Simulation summary

Fe$_{3}$CoGa(2 0 $\bar{1}$) (space group No. 8)
functional: DFT (r2SCAN)
E$_{surf}$: 2.00 J m-2